DFT results

formula; space group; method; magnetic moment at the Np site [μB]
Ba2ScNpO6; C2/m; r²SCAN; 1.80